| Compound | Symmetry | Theory | Result |
|---|---|---|---|
| K$_{3}$(CO$_{3}$)F | No. 167 | r2SCAN | electronic permittivity 2.20; ionic permittivity 4.00; refractive index 1.48; birefringence 0.087; reflectance below the gap 0.038; electronic polarisability 8.74 Å³ per formula unit |
| LaMg3As3 | P63/mmc | HSE06 | electronic permittivity 8.82; refractive index 2.97; birefringence 0.066; reflectance below the gap 0.246; electronic polarisability 30.5 Å³ per formula unit |